First-principles data

r2SCAN+SOC predicts that Ca3Zn3BiAs2H3 [R3] has a volume of the unit cell (hexagonal axes) of 655.7 Å³ and a number of formula units Z of 3. LAK predicts that the barium thorium selenide Ba$_3$ThSe$_7$ [Imm2] has a volume of the unit cell (Z = 2) of 735.2 Å³ and a volume per atom of 33.42 Å³. DFT-PBEsol gives the indium gallium aluminum phosphide InGa$_4$AlP$_6$ [Cm] a unit cell volume of 503.1 Å³ and a number of formula units Z of 2. SevenNet-0 (machine-learned potential) predicts that La2InSi [Fm-3m] has a unit cell volume of 458.3 Å³, a number of formula units Z of 4 and a volume per atom of 28.64 Å³. PET-MAD-S 1.6 (machine-learned potential) gives the cesium mercury oxide Cs$_2$HgO$_2$ [I4/mmm] a volume of the conventional unit cell of 284.6 Å³, a number of formula units Z of 2 and a volume per atom of 28.46 Å³. DFT (r2SCAN) predicts that intermetallic Ca$_3$Mg$_7$Cu$_4$ [C2/m] has a unit cell volume (Z = 2) of 612.4 Å³ and a volume per atom of 21.87 Å³. DFT (r2SCAN) predicts that Fe5Si3 [P63/mcm] has a unit-cell volume of 182.7 Å³, a number of formula units Z of 2 and a volume per atom of 11.42 Å³. DFT (r2SCAN) predicts that Ti$_5$Si$_2$O [Pbam] has a conventional cell volume of 224.3 Å³, a number of atoms in the cell of 16 and a volume per atom of 14.02 Å³. DFT-PBEsol predicts that TaTi3Si4 [Pmmm] has a unit cell volume (8 atoms) of 116.0 Å³. r2SCAN+rVV10 gives Zn(OH)$_2$·H$_2$O [Pc] a unit cell volume (16 atoms) of 122.2 Å³ and a volume per atom of 7.640 Å³. r2SCAN+D3(BJ) gives MgHgGe$_2$As$_4$ [I$\bar{4}$] a cell volume of 393.1 Å³ and a number of formula units Z of 2. SG4 gives Mg$_4$Ta$_4$FeRu$_3$Ni$_4$ [P$\bar{4}$3m] a unit cell volume of 226.3 Å³, a number of atoms in the cell of 16 and a volume per atom of 14.15 Å³. r2SCAN+rVV10 gives SbI$_2$Cl [Pnma] a cell volume V of 612.6 Å³ and a number of formula units Z of 4. hybrid DFT (HSE06) predicts that Cu$_2$Sb$_2$O$_2$SSe [P4mm] has a unit cell volume of 125.5 Å³ and a number of atoms in the cell of 8. DFT (r2SCAN) gives the bismuth vanadium oxide Bi$_3$V$_3$O$_{11}$ [R$\bar{3}$] a unit cell volume (hexagonal axes) of 2434 Å³, a number of formula units Z of 12 and a volume per atom of 11.93 Å³. DFT-PBEsol predicts that Ti2N [P-3m1] has a unit-cell volume of 36.26 Å³, a number of formula units Z of 1 and a volume per atom of 12.09 Å³. BLYP predicts that Sr$_2$Ti$_2$Bi$_2$OF$_2$ [I4/mmm] has a cell volume V of 392.8 Å³ and a number of formula units Z of 2. DFT-PBEsol predicts that the cobalt nickel indium antimonide CoNiInSb [P2$_1$] has a unit cell volume (Z = 2) of 123.7 Å³. PET-OMat-S (machine-learned potential) gives cerium disulfide [Fm$\bar{3}$m] a unit-cell volume (12 atoms) of 282.3 Å³. DFT (r2SCAN) predicts that Ca$_2$EuSbO$_6$ [R3] has a volume of the unit cell (hexagonal axes) of 414.6 Å³ and a number of formula units Z of 3. PET-MAD-S 1.6 (machine-learned potential) gives intermetallic AgIn$_2$ [R$\bar{3}$m] (remark: doubtful: it relaxed to a cell whose proportions differ from the given one's by over 8%) a cell volume (hexagonal axes, 9 atoms) of 205.2 Å³. DFT-PBEsol predicts that intermetallic LuZrTaV [Pmm2] has a unit-cell volume (Z = 1) of 77.97 Å³ and a volume per atom of 19.49 Å³. r2SCAN+U predicts that Co$_2$Ti$_3$V(PO$_4$)$_6$ [R3] has a unit-cell volume (hexagonal axes, Z = 3) of 1312 Å³. DFT (r2SCAN) gives MnP-type iron(III) phosphide [Pnma] a volume of the conventional unit cell (Z = 4) of 90.72 Å³. HISS gives rock-salt indium(II) selenide [Fm$\bar{3}$m] a cell volume V (Z = 4) of 199.0 Å³. DFT (r2SCAN) predicts that the lanthanum ruthenium carbide LaRuC$_2$ [Amm2] has a volume of the unit cell (Z = 2) of 121.8 Å³. MACE-MPA-0 (machine-learned potential) gives ordered Cd$_{0.75}$Zn$_{0.25}$O [I4/mmm] a cell volume V of 204.6 Å³ and a number of atoms in the cell of 16. WC predicts that SrZn2Al2 [I4/mmm] has a unit cell volume of 201.2 Å³ and a number of formula units Z of 2. DFT (r2SCAN) gives Sc$_2$O$_2$Se [I4/mmm] a unit cell volume (10 atoms) of 147.6 Å³. DFT-PBEsol gives Ag3H2F [I4/mmm] a unit-cell volume of 150.6 Å³ and a number of formula units Z of 2. SOGGA11 gives intermetallic Ta$_4$Mo$_3$ [C2/m] a unit cell volume (Z = 2) of 239.2 Å³. SCAN gives ZrAgIn [F-43m] a cell volume V (Z = 4) of 265.9 Å³.